Simulation summary

DFT (r2SCAN) gives monoclinic WSc3N5 (P21/m) a ρ of 5.77 g cm⁻³ and a cohesive energy per atom of 6.49 eV atom⁻¹.
DFT (r2SCAN) gives tetragonal Sc2ThLaGe2 (P4/mmm) a ρ of 6.64 g cm⁻³, a formation energy with respect to competing phases of 32 meV/atom, a cohesive energy per atom of 5.04 eV atom⁻¹ and a D(EF) of 0.78 per eV per atom.
r²SCAN+rVV10 predicts that amorphous Ge15Se67Te18 (remark: a learned potential made the glass) has a mass density of 4.49 g cm⁻³.
DFT (r2SCAN) predicts that DyPd8P2 (C2/m) has a ρ of 10.24 g cm⁻³, a formation energy with respect to competing phases of 45 meV/atom and a D(EF) of 0.40 per eV per atom.
DFT (r2SCAN) predicts that tetragonal WTa4GeB2 (I4/mcm) has a ρ of 15.00 g cm⁻³, a formation energy with respect to competing phases of -42 meV/atom, a cohesive energy per atom of 7.66 eV atom⁻¹ and a D(EF) of 0.22 per eV per atom.
r²SCAN+rVV10 predicts that melt-quenched amorphous Te0.72Ge0.15Sb0.13 (remark: a learned potential made the glass) has a mass density of 5.63 g cm⁻³.
DFT (r2SCAN) gives Ba3P2F4 (P4/mmm) a ρ of 4.30 g cm⁻³, a formation energy with respect to competing phases of 89 meV/atom and a cohesive energy per atom of 4.86 eV atom⁻¹.
DFT (r2SCAN) gives orthorhombic PbSr2O4 (Pbam) a ρ of 6.75 g cm⁻³, a formation energy with respect to competing phases of -41 meV/atom and a cohesive energy per atom of 4.81 eV atom⁻¹.
DFT (r2SCAN) predicts that orthorhombic IrZr (Cmcm) has a ρ of 12.86 g cm⁻³, a formation energy with respect to competing phases of -124 meV/atom, a cohesive energy per atom of 7.36 eV atom⁻¹ and a D(EF) of 0.33 per eV per atom.
r²SCAN+U gives monoclinic Fe2CsF6 (C2/m) a ρ of 4.12 g cm⁻³.
DFT (r2SCAN) gives hexagonal MoTi4C5 (P63/mmc) a ρ of 5.71 g cm⁻³, a formation energy with respect to competing phases of 0 meV/atom, a cohesive energy per atom of 7.09 eV atom⁻¹ and a D(EF) of 0.09 per eV per atom.
DFT (r2SCAN) gives tetragonal Ta2ZrN (P4/nmm) a ρ of 12.59 g cm⁻³, a formation energy with respect to competing phases of 36 meV/atom, a cohesive energy per atom of 7.54 eV atom⁻¹ and a D(EF) of 0.62 per eV per atom.